According to r2SCAN, La<sub>3</sub>Cu<sub>2</sub>Al<sub>3</sub> in No. 63 has a unscreened plasma energy of free electrons of 2.59 eV, a least unscreened plasma energy over polarisations of 2.39 eV, a lowest plasmon of 12.36 eV, a plasmonic quality −ε1/ε2 at 633 nm of 0.08, a sunlight absorbed by an opaque piece of 39 % and a daylight through a 10 nm film of 19 %.